Simulation summary

crystal & space group & system & theory & result \\
\hline
SrScO(BO$_3$) & Pnma & evaluated at temperature T = 300 K & DFT (r2SCAN) & κ-weighted median phonon group velocity for transport along the least conductive direction 2.6 km/s; τ$_{median}$ of heat carriers along the axis of smallest κ 8.5 ps \\
Li2CuP2O7 & C2/c & at 300 K & DFT (r2SCAN) & median velocity of the phonons responsible for heat conduction 2.7 km/s \\
K2NaAlP2 & Ibam & at 300 K & r2SCAN+rVV10 & κ-weighted median phonon group velocity for transport along the least conductive direction 1.8 km/s; τ$_{median}$ of heat carriers along the axis of smallest κ 9.8 ps \\
VSe$_5$ & Cmcm & evaluated at temperature T = 600 K & r2SCAN+rVV10 & median v$_g$ of heat-carrying phonons along the κ$_{max}$ direction 1.8 km/s; median lifetime of heat-carrying phonons along the direction of highest thermal conductivity 4.6 ps \\
6H-CdI$_2$ & P3m1 & evaluated at temperature T = 300 K & r2SCAN+rVV10 & median v$_g$ of heat-carrying phonons along the κ$_{max}$ direction 1.2 km/s; median lifetime of heat-carrying phonons along the direction of highest thermal conductivity 6.0 ps \\
ZnMoO4 & P2/c & at 600 K & DFT (r2SCAN) & κ-weighted median phonon group velocity for transport along the least conductive direction 1.6 km/s; τ$_{median}$ of heat carriers along the axis of smallest κ 1.0 ps \\
SrNb$_2$O$_4$ & Pbcm & evaluated at temperature T = 600 K & DFT (r2SCAN) & median v$_g$ of heat-carrying phonons along the κ$_{max}$ direction 2.9 km/s; median lifetime of heat-carrying phonons along the direction of highest thermal conductivity 4.3 ps \\
PbCrO(BO$_3$) & Pnma & evaluated at temperature T = 300 K & r2SCAN+U & median v$_g$ of heat-carrying phonons along the κ$_{max}$ direction 2.1 km/s; median lifetime of heat-carrying phonons along the direction of highest thermal conductivity 41 ps \\
FeAu$_3$O$_6$ & C2/m & evaluated at temperature T = 600 K & r2SCAN+U & median v$_g$ of heat-carrying phonons along the κ$_{max}$ direction 2.5 km/s; median lifetime of heat-carrying phonons along the direction of highest thermal conductivity 8.4 ps \\
RbGdO$_2$ & R$\bar{3}$m & evaluated at temperature T = 600 K & DFT (r2SCAN) & κ-weighted median phonon group velocity for transport along the least conductive direction 1.7 km/s; τ$_{median}$ of heat carriers along the axis of smallest κ 5.4 ps \\
GaS$_2$ & P$\bar{1}$ & evaluated at temperature T = 600 K & r2SCAN+rVV10 & median v$_g$ of heat-carrying phonons along the κ$_{max}$ direction 2.1 km/s; median lifetime of heat-carrying phonons along the direction of highest thermal conductivity 4.4 ps \\
Cu$_2$ZnO$_4$ & I4$_1$/amd & evaluated at temperature T = 300 K & DFT (r2SCAN) & median v$_g$ of heat-carrying phonons along the κ$_{max}$ direction 3.0 km/s; median lifetime of heat-carrying phonons along the direction of highest thermal conductivity 14 ps \\
RbInS2 & I4/mcm & at 300 K & r2SCAN+rVV10 & κ-weighted median phonon group velocity for transport along the least conductive direction 1.4 km/s; τ$_{median}$ of heat carriers along the axis of smallest κ 14 ps \\
PrP$_5$ & P2$_1$/m & evaluated at temperature T = 600 K & DFT (r2SCAN) & κ-weighted median phonon group velocity for transport along the least conductive direction 1.6 km/s; τ$_{median}$ of heat carriers along the axis of smallest κ 8.1 ps \\
monoclinic CdSO4·H2O & P2_1/c, No. 14 & at a temperature of 300 K & DFT (r2SCAN) & median velocity of the phonons responsible for heat conduction 2.0 km/s; median lifetime of heat-carrying phonons 7.8 ps \\
CrCl$_2$ & Pnnm & evaluated at temperature T = 300 K & r2SCAN+U & κ-weighted median phonon group velocity for transport along the least conductive direction 1.3 km/s; τ$_{median}$ of heat carriers along the axis of smallest κ 5.6 ps \\
Ga$_2$AlTe$_3$ & C2/m & evaluated at temperature T = 300 K & r2SCAN+rVV10 & κ-weighted median phonon group velocity for transport along the least conductive direction 0.66 km/s; τ$_{median}$ of heat carriers along the axis of smallest κ 52 ps \\
KCuHfSe$_2$S & Cmcm & evaluated at temperature T = 300 K & DFT (r2SCAN) & median v$_g$ of heat-carrying phonons along the κ$_{max}$ direction 1.9 km/s; median lifetime of heat-carrying phonons along the direction of highest thermal conductivity 7.6 ps \\
CrNbF$_6$ & P$\bar{1}$ & evaluated at temperature T = 300 K & r2SCAN+U & median v$_g$ of heat-carrying phonons along the κ$_{max}$ direction 2.5 km/s; median lifetime of heat-carrying phonons along the direction of highest thermal conductivity 2.6 ps \\
GeAs & R3m & evaluated at temperature T = 600 K & r2SCAN+rVV10 & median v$_g$ of heat-carrying phonons along the κ$_{max}$ direction 2.0 km/s; median lifetime of heat-carrying phonons along the direction of highest thermal conductivity 24 ps \\
NiPSe$_3$ & C2/m & evaluated at temperature T = 300 K & r2SCAN+rVV10 & median v$_g$ of heat-carrying phonons along the κ$_{max}$ direction 2.3 km/s; median lifetime of heat-carrying phonons along the direction of highest thermal conductivity 21 ps \\
alpha-Na$_2$PtO$_3$ & C2/c & evaluated at temperature T = 300 K & DFT (r2SCAN) & median v$_g$ of heat-carrying phonons along the κ$_{max}$ direction 2.4 km/s; median lifetime of heat-carrying phonons along the direction of highest thermal conductivity 12 ps \\
Pd2GeO6 & C2/m & at 300 K & r2SCAN+rVV10 & κ-weighted median phonon group velocity for transport along the least conductive direction 1.5 km/s; τ$_{median}$ of heat carriers along the axis of smallest κ 44 ps \\
AsP3 & Pm & at 300 K & r2SCAN+rVV10 & κ-weighted median phonon group velocity for transport along the least conductive direction 1.2 km/s; τ$_{median}$ of heat carriers along the axis of smallest κ 6.6 ps \\
Ca$_2$ZnAs$_2$ & Cmc2$_1$ & evaluated at temperature T = 300 K & DFT (r2SCAN) & κ-weighted median phonon group velocity for transport along the least conductive direction 2.0 km/s; τ$_{median}$ of heat carriers along the axis of smallest κ 10 ps \\
BaCoP$_2$O$_7$ & P$\bar{1}$ & evaluated at temperature T = 300 K & r2SCAN+U & κ-weighted median phonon group velocity for transport along the least conductive direction 1.5 km/s; τ$_{median}$ of heat carriers along the axis of smallest κ 7.6 ps \\
Ag2CdO4 & I41/amd & at 300 K & DFT (r2SCAN) & median v$_g$ of heat-carrying phonons along the κ$_{max}$ direction 3.4 km/s; median lifetime of heat-carrying phonons along the direction of highest thermal conductivity 5.8 ps \\
CrVMoO$_7$ & P$\bar{1}$ & evaluated at temperature T = 600 K & r2SCAN+U & median velocity of the phonons responsible for heat conduction 2.4 km/s \\
CaSc$_2$O$_4$ & Pnma & evaluated at temperature T = 300 K & DFT (r2SCAN) & κ-weighted median phonon group velocity for transport along the least conductive direction 3.3 km/s; τ$_{median}$ of heat carriers along the axis of smallest κ 5.9 ps \\
Nb$_2$O$_5$ & P2$_1$/m & evaluated at temperature T = 300 K & r2SCAN+rVV10 & κ-weighted median phonon group velocity for transport along the least conductive direction 1.5 km/s; τ$_{median}$ of heat carriers along the axis of smallest κ 6.5 ps \\
BaMg$_2$(AsO$_4$)$_2$ & R$\bar{3}$ & evaluated at temperature T = 300 K & DFT (r2SCAN) & median v$_g$ of heat-carrying phonons along the κ$_{max}$ direction 2.1 km/s; median lifetime of heat-carrying phonons along the direction of highest thermal conductivity 3.3 ps \\
HgLiO$_4$P & P$\bar{4}$2$_1$m, #113 & at T = 600 K & r2SCAN+rVV10 & κ-weighted median phonon group velocity for transport along the least conductive direction 1.4 km/s; τ$_{median}$ of heat carriers along the axis of smallest κ 17 ps \\